First-principles data

r2SCAN meta-GGA predicts that perovskite potassium magnesium hydride has a conventional cell volume (Z = 1) of 63.31 Å³.
DFT (PBEsol) predicts that tetragonal RuAl8 [I4/mmm] has a unit cell volume (Z = 2) of 275.3 Å³ and a volume per atom of 15.30 Å³.